DFT results

Crystal, Space group, Functional, Result
cubic Co2FeSi (cobalt iron silicide), No. 225, DFT (r2SCAN), modulus of rigidity 124 GPa; E 315 GPa; negative ratio of transverse to axial strain 0.27; mass density 7.63 g/cm³; bulk modulus 227 GPa; Ranganathan–Ostoja-Starzewski anisotropy index 0.51
hexagonal MgRu6P4 (magnesium ruthenium phosphide), No. 187, DFT (r2SCAN), modulus of rigidity 99.9 GPa; E 264 GPa; negative ratio of transverse to axial strain 0.32; mass density 8.40 g/cm³; bulk modulus 246 GPa; Ranganathan–Ostoja-Starzewski anisotropy index 0.23
tetragonal intermetallic SrPtAuAl2, No. 129, DFT (r2SCAN), modulus of rigidity 23.6 GPa; E 65.4 GPa; negative ratio of transverse to axial strain 0.38; mass density 8.63 g/cm³; bulk modulus 93.7 GPa; Ranganathan–Ostoja-Starzewski anisotropy index 0.94
monoclinic Na3Sr2SbO6, No. 12, DFT (r2SCAN), modulus of rigidity 37.0 GPa; E 93.7 GPa; negative ratio of transverse to axial strain 0.27; mass density 4.41 g/cm³; bulk modulus 63.2 GPa; Ranganathan–Ostoja-Starzewski anisotropy index 1.6
monoclinic Cs6GaSb3 (cesium gallium antimonide), No. 11, r²SCAN+rVV10, modulus of rigidity 9.1 GPa; E 22.8 GPa; negative ratio of transverse to axial strain 0.25; mass density 4.73 g/cm³; bulk modulus 14.9 GPa; Ranganathan–Ostoja-Starzewski anisotropy index 0.22
tetragonal Cu2SeS, No. 115, DFT (r2SCAN), modulus of rigidity 15 GPa; E 43 GPa
TiRu5Si4, P4/mmm, DFT (r2SCAN), modulus of rigidity 110 GPa; E 290 GPa; negative ratio of transverse to axial strain 0.32; mass density 8.66 g/cm³; bulk modulus 269 GPa; Ranganathan–Ostoja-Starzewski anisotropy index 0.58
orthorhombic Y3InO (yttrium indium oxide), No. 40, r²SCAN+rVV10, modulus of rigidity 35.5 GPa; E 88.8 GPa; negative ratio of transverse to axial strain 0.25; mass density 5.20 g/cm³; bulk modulus 58.2 GPa; Ranganathan–Ostoja-Starzewski anisotropy index 0.18